Crystal; Space group; System; Functional; Remark; Result
TcRb2I4Br2; I4/mmm, tetragonal; -; r2SCAN+rVV10; -; "field gradient Vzz (Rb) -0.39 ×10²¹ V/m²; field gradient's asymmetry (Rb) 0.05; quadrupole coupling size (Rb) 1.27 MHz; highest NQR line (Rb) 0.635 MHz; field gradient Vzz (Tc) -2.64 ×10²¹ V/m²; field gradient's asymmetry (Tc) 0.06"
rock-salt HoP; -; -; r2SCAN with spin–orbit coupling; The undoped crystal's own electrons and holes change the coefficient by 10 μV/K or more up to 10²⁰ per cm³ at 300 K, up to 10²¹ at 600 K and up to 10²¹ at 900 K, and the second set's often at heavier doping and lower temperature too. Those values, of which some even have their sign reversed, hang on the overlap, and on giving electrons and holes the same relaxation time. r2SCAN can close a real gap. In the DFT code and without spin-orbit coupling, HSE06 gives these bands no gap; "undoped conductivity over relaxation time (300 K) 79 ×10¹⁸ per Ω m s; undoped conductivity over relaxation time (600 K) 81 ×10¹⁸ per Ω m s; undoped conductivity over relaxation time (900 K) 84 ×10¹⁸ per Ω m s"
melt-quenched amorphous In25.4Si7.9Zn6.3O60.3; -; -; r2SCAN; a learned potential made the glass; static dielectric constant 13.721
Ir3HfB4; P63/m, hexagonal; -; r2SCAN; -; bulk modulus 279 GPa
NbSe2Cl2; P-1, triclinic; -; derived from AMSET without the carriers' screening of phonons (r2SCAN's bands fitted to HSE06's, with spin-orbit coupling), and from the phonons' Boltzmann equation (r2SCAN+rVV10); -; peak figure of merit with holes at 600 K for the lattice scaled from 300 K 0.078
Al6Fe5; Immm, orthorhombic; biaxial ε∥ = +0.5%, (010) plane; r2SCAN; -; "density of states within about 0.4 eV of the Fermi level 0.669 states/eV per atom; spin polarisation near the Fermi level -40.04 %; largest spin moment on one atom 2.180 μB"
BiLa3O3; C2/m, monoclinic; -; PBEsol; -; electron effective mass 0.79 m_e
SnCoLa4; C2/m, monoclinic; -; r2SCAN; -; bulk modulus 41 GPa
Cd3Se2S; Cc, monoclinic; -; r2SCAN+rVV10; -; formation energy -0.7 eV/atom
ZrS2; P63mc, hexagonal; biaxial ε∥ = -4.5%, (0001) plane; LDA; -; volume 20 Å³/atom
Hf3Ni4Bi4; I-42m; Hf vacancy, site 4d at 0 0.5 0.25; r2SCAN with HSE06 band edges; further charges may be stable; "transition level above valence band (-1/-3) 0.33 eV; transition level below conduction band (-1/-3) 0.23 eV; transition level above valence band (-3/-4) 0.48 eV; transition level below conduction band (-3/-4) 0.08 eV"
FrLi5B2O6; C2/c, monoclinic; -; r2SCAN shifted to the HSE06 gap; -; "onset of direct absorption at 1 per μm 5.96 eV; theoretical onset above band gap 1.10 eV; onset of direct absorption at 10 per μm 7.66 eV; direct absorption at 589 nm 0.00 per μm; efficiency of an ideal solar cell 0.5 μm thick by direct absorption 0.0 %"
SrGa2Al3; C2/m; -; r2SCAN; -; "plasma frequency 4.46 eV; rms Fermi velocity 6.89 ×10⁵ m/s; resistivity times mean free path 19.4 ×10⁻¹⁶ Ω m²; lowest plasma frequency 2.00 eV; highest plasma frequency 5.94 eV; resistivity times mean free path along best axis 12.1 ×10⁻¹⁶ Ω m²"
Ba8Pd2Cu; C2/m; -; r2SCAN+rVV10; -; "mean Bader charge (Ba) 0.58 e; mean Bader charge (Pd) -1.58 e; mean Bader charge (Cu) -1.51 e"
I-42d ZnSnP2(100) on Fd-3m Ge(100), fit 2; -; -; r2SCAN+rVV10; this method missed its lab check; "valence offset (film less substrate) -0.65 eV; conduction offset (film less substrate) 0.27 eV"
melt-quenched amorphous Si26.9Ca9.2B2.3O51.7N9.9; -; -; r2SCAN+rVV10; a learned potential made the glass; "longitudinal speed of sound 6.05 km/s; transverse speed of sound 3.42 km/s"